Calculations on C14H18N2O (P-1) with r2SCAN+rVV10 yield a ΔE_hull of 147 meV per atom, a cohesive energy per atom of 4.76 eV per atom and a crystallographic density Dx of 1.31 g/cm3. Calculations on Cs3BS3 (P2_1/c) with r2SCAN+rVV10 yield a ΔE_hull of 0.0 meV per atom, a cohesive energy per atom of 3.83 eV per atom and a crystallographic density Dx of 3.70 g/cm3. Calculations on AuOF (R-3) with r2SCAN meta-GGA yield a ΔE_hull of 0.0 meV per atom, a cohesive energy per atom of 3.03 eV per atom, a crystallographic density Dx of 7.20 g/cm3 and an energy of formation including the spin-orbit interaction of -0.676 eV per atom. Calculations on SrTeSe3 (Pnma) with r2SCAN+rVV10 yield a ΔE_hull of 23 meV per atom, a cohesive energy per atom of 3.48 eV per atom, a crystallographic density Dx of 5.58 g/cm3 and an energy of formation including the spin-orbit interaction of -0.964 eV per atom. Calculations on C2H3N5O2 (P2_12_12_1) with r2SCAN+rVV10 yield a ΔE_hull of 576 meV per atom, a cohesive energy per atom of 4.30 eV per atom and a crystallographic density Dx of 1.94 g/cm3. Calculations on C10H12O8 (P-1) with r2SCAN+rVV10 yield a ΔE_hull of 253 meV per atom, a cohesive energy per atom of 4.79 eV per atom and a crystallographic density Dx of 1.56 g/cm3. With r2SCAN meta-GGA, we obtain for SrCaSi (Pnma) a ΔE_hull of 0.0 meV per atom, a cohesive energy per atom of 3.40 eV per atom and a crystallographic density Dx of 2.85 g/cm3. Calculations on C2H5N3O4S2 (P2_12_12_1) with r2SCAN+rVV10 yield a ΔE_hull of 168 meV per atom, a cohesive energy per atom of 4.27 eV per atom and a crystallographic density Dx of 1.97 g/cm3.